Computed values

When cubic intermetallic BaCa3Pd (space group Pm-3m) is calculated with DFT-r2SCAN, the magnetic moment is 0.10 μB/atom.

We ran r2SCAN+rVV10 on R3m MoS2(0001) on P4mm BaTiO3(100) and found that its work of separation is 0.53 J m⁻², its shortest nearest-neighbour distance across the interface is 2.83 Å and its dipole-induced potential shift at the interface is -0.28 eV.

We ran DFT-r2SCAN on Pd5ZnAl6 (space group P2/m) and found that its electron occupation of the 4d subshell per palladium atom is 9.4, its barycentre of the filled part of the Pd 4d band referenced to the Fermi energy is -4.27 eV, its electron occupation of the 3d subshell per zinc atom is 9.9, its barycentre of the filled part of the Zn 3d band referenced to the Fermi energy is -8.43 eV, its electron occupation of the 3p subshell per aluminum atom is 2.3 and its barycentre of the filled part of the Al 3p band referenced to the Fermi energy is -4.45 eV.

We ran DFT-r2SCAN on orthorhombic Mg2NiH4 (magnesium nickel hydride) (space group Imm2) and found that its E_form is -0.26 eV/atom.

When monoclinic intermetallic MnNi6Zn3 (space group P2_1/m) is calculated with DFT-r2SCAN, the (ρλ)_max (worst transport axis) is 15.9 ×10⁻¹⁶ Ω m² and the spin polarization P of the electric current is 69 %.

We ran DFT-r2SCAN on tetragonal Ga2CrS4 (gallium chromium sulfide) (space group I-4) and found that its largest local moment is 3.32 Bohr magnetons, its saturation magnetic polarisation Js is 0.00 T and its lowest energy among non-FM spin configurations, referenced to FM is -10 meV per magnetic atom.

When rhombohedral CaMgC2N4 (space group R-3m) is calculated with DFT-PBEsol (remark: without LO-TO splitting), the top zone-centre optical mode is 2246 cm^-1.

We ran DFT-r2SCAN on rhombohedral ZrNF (space group R-3m) and found that its calculated band gap is 2.65 eV.

We ran PET-MAD-S 1.6 (machine-learned potential) on rhombohedral V2In2N (vanadium indium nitride) (space group R-3m) and found that its frequency of the lowest Γ-point optical mode (negative values denote imaginary frequencies) is 59.97 cm^-1.

When a substitutional Mg impurity at the Cu site (Mg_Cu) in orthorhombic KCuZrS3 (potassium copper zirconium sulfide) (space group Cmcm) (under the most favorable growth conditions for the defect) is calculated with r2SCAN with HSE06 band edges, the defect formation energy of the +1 charge state for EF at the valence band edge is -0.51 eV and the defect formation energy of the 0 charge state for EF at the valence band edge is 0.96 eV.

When orthorhombic MnSn2S3 (manganese tin sulfide) (space group Pnma) is calculated with r2SCAN+rVV10, the average net Bader charge per Mn atom is 1.18 e, the average net Bader charge per Sn atom is 1.06 e and the average net Bader charge per S atom is -1.10 e.

When orthorhombic Cs4Ag2BiSb (cesium silver bismuth antimonide) (space group Amm2) is calculated with r2SCAN+rVV10, the energy above the ground-state hull is 0.0 meV atom⁻¹, the E_coh per atom is 2.31 eV/atom, the ρ is 5.37 g/cm³ and the formation energy E_f calculated with spin–orbit coupling (SOC) is -0.460 eV/atom.

We ran r2SCAN+rVV10 on orthorhombic C4H5NO2S2 (space group P2_12_12_1) and found that its electron occupation of the 2p subshell per carbon atom is 2.4, its band center ε_2p − E_VBM of occupied C states is -6.28 eV, its electron occupation of the 1s subshell per hydrogen atom is 0.6, its band center ε_1s − E_VBM of occupied H states is -7.16 eV, its electron occupation of the 2p subshell per oxygen atom is 4.6 and its band center ε_2p − E_VBM of occupied O states is -4.98 eV.

When tetragonal AuI (gold iodide) (space group P4_2/ncm) is calculated with r2SCAN+rVV10, the electron density-of-states effective mass is 1.3 m_e, the 300 K effective density of conduction-band states NC is 3.8e+19 per cm³, the energy separation between the two lowest conduction bands is 0.00 eV, the mh* is 0.60 m_e, the density-of-states mass md* for holes is 1.2 m_e and the effective valence band density of states (300 K) is 3.2e+19 per cm³.

We ran DFT-r2SCAN on hexagonal intermetallic Hf6IrBi2 (space group P-62m) and found that its volume is 21.9 Å^3/atom.

We ran DFT-r2SCAN on monoclinic BaNd2BeO5 (barium neodymium beryllium oxide) (space group P2_1/c) and found that its shortest Be–O distance is 1.62 Å, its shortest Nd–O distance is 2.37 Å and its shortest Ba–O distance is 2.69 Å.

When MgAlCrS4 (space group Imma) (at 300 K) is calculated with DFT-r2SCAN, the a-axis lattice thermal conductivity is 13 W m-1 K-1, the lattice thermal conductivity κl in the b direction is 16 W m-1 K-1 and the κL along c is 14 W m-1 K-1.

We ran DFT-r2SCAN on the (130) surface of Zr3P (space group P42/n) and found that its E_vac − EF is 3.43 eV.

When tetragonal VO(PO4) (space group P4/n) is calculated with r2SCAN+rVV10, the stiffness matrix element C11 is 235 GPa, the stiffness matrix element C12 is 11.8 GPa, the stiffness matrix element C13 is 8.1 GPa, the stiffness matrix element C33 is 46.2 GPa, the stiffness matrix element C44 is 27.4 GPa and the stiffness matrix element C66 is 78.8 GPa.

We ran DFT-r2SCAN on the Cd 3d core level of zinc-blende CdTe (space group F-43m) (reference: cadmium, in space group 194) and found that its core-level binding energy referenced to the VBM is 404.62 eV, its core-level shift is -0.58 eV, its initial-state shift is -1.38 eV and its final-state contribution to the core-level shift is 0.80 eV.

We ran DFT-r2SCAN on cubic BaCu4F12 (barium copper fluoride) (space group Im-3m) and found that its dip position in the reflection spectrum is 630 nm and its reflectance at the dip minimum is 22 %.

We ran r2SCAN with HSE06 band edges on an O-site vacancy (V_O) in monoclinic NH4ScAs2O7 (space group P2_1/c) (Wyckoff 4e, x = 0.01, y = 0.52, z = 0.27) (remark: further charges may be stable; The perfect crystal gains by a distortion that a defect or a carrier set off in another calculation, so it is probably unstable at 0 K, and these numbers are for the undistorted form) and found that its (+2/0) charge transition level above the VBM is 2.20 eV and its (+2/0) charge transition level below the CBM is 3.69 eV.

When BaCuCrS3 (space group P21/m) is calculated with DFT-r2SCAN, the electron density-of-states effective mass is 1.6 m_e, the 300 K effective density of conduction-band states NC is 5.3e+19 per cm³, the energy difference from the first conduction band to the next with the same spin is 0.01 eV, the mh* is 1.2 m_e, the density-of-states mass md* for holes is 3.1 m_e and the effective valence band density of states (300 K) is 1.4e+20 per cm³.

We ran DFT-HSE06 on tetragonal Ba3Hf2O7 (barium hafnium oxide) (space group I4/mmm) and found that its calculated minimum direct band gap is 5.30 eV.